Computed values

At the HSE06 hybrid DFT level, Be2BO3H (space group R-3c, rhombohedral) shows a theoretical smallest valence-to-conduction band gap at the same k-point of 7.759 eV and a harmonic average of the effective mass of holes over crystal directions of 1.435 m0.
According to HSE12s+SOC, the (100) surface of In2Ga2AlAs5 (space group I-4m2, tetragonal) (4.1 Å slab) has a theoretical smallest valence-to-conduction band gap at the same k-point of 2.051 eV.
According to r2SCAN meta-GGA, the (11-20) surface of Y2CF2 (space group P-3m1, trigonal) (7.3 Å slab) has a theoretical smallest valence-to-conduction band gap at the same k-point of 1.504 eV.
According to WC, LiAgAl2Te4 (space group I-4, tetragonal) has a theoretical smallest valence-to-conduction band gap at the same k-point of 1.756 eV.
At the HSE06 hybrid DFT level, trilead tetraoxide (space group Pbam, orthorhombic) ((001) biaxial strain, ε = +1%) shows a theoretical smallest valence-to-conduction band gap at the same k-point of 2.671 eV, a harmonic average of the effective mass of holes over crystal directions of 0.723 m0, an E(ε) − E(0) of 0.697 meV/atom and a mean biaxial stress (tension positive) of 0.633 GPa.
According to MN15, KLiNb2S6 (space group R3, rhombohedral) ((10-10) biaxial strain, ε = +3%) has a theoretical smallest valence-to-conduction band gap at the same k-point of 3.608 eV.
According to DD-r2SCANH, CH6N4O4 (space group P21/c, monoclinic) has a theoretical smallest valence-to-conduction band gap at the same k-point of 5.513 eV.
At the mTASK level, BiGaSO6 (space group P312, trigonal) shows a theoretical smallest valence-to-conduction band gap at the same k-point of 3.747 eV.
According to GLLB-SC, tetragonal hafnium(IV) oxide has a theoretical smallest valence-to-conduction band gap at the same k-point of 7.958 eV. Experiment gives HfO2 (phase not stated) a smallest direct gap of 5.9 eV.
At the PBEsol+D3(BJ)-ATM level, Na2LiN9 (space group C2/m, monoclinic) shows a theoretical smallest valence-to-conduction band gap at the same k-point of 4.121 eV.
At the MS1 level, BeGa2SiN4 (space group I-42m, tetragonal) shows a theoretical smallest valence-to-conduction band gap at the same k-point of 3.784 eV.
According to DFT (PBEsol), Ca4GeTe5 (space group I4/mmm, tetragonal) has a theoretical smallest valence-to-conduction band gap at the same k-point of 1.111 eV.
According to M11, GeSi7 (space group Pmm2, orthorhombic) has a theoretical smallest valence-to-conduction band gap at the same k-point of 5.367 eV.
According to DD-RSH-CAM, Ag2CaGeCl6 (space group R3, rhombohedral) has a theoretical smallest valence-to-conduction band gap at the same k-point of 5.907 eV.
According to DD-RSH-CAM, HgSb2SeSCl2 (space group Cm, monoclinic) has a theoretical smallest valence-to-conduction band gap at the same k-point of 2.161 eV.
According to r2SCAN+rVV10, Bi3AsTe6 (space group R3m, rhombohedral) has a theoretical smallest valence-to-conduction band gap at the same k-point of 0.442 eV.